First-principles data

HSE06 hybrid DFT run on AlPd3 intermetallic (Pm-3m, No. 221) finished: cell volume V = 58.10 Å³, number of formula units Z = 1
r²SCAN+rVV10 run on CsSbP2S7 (C2) finished: volume of the unit cell = 585.2 Å³, number of formula units Z = 2